Co$_2$FeTi$_2$Sb$_2$ (P$\bar{4}$m2, tetragonal); r2SCAN; cell volume V (Z = 1): 106.5 Å³; volume per atom: 15.21 Å³
PaScOs2 (Fm-3m); r2SCAN; cell volume V (16 atoms): 299.5 Å³; volume per atom: 18.72 Å³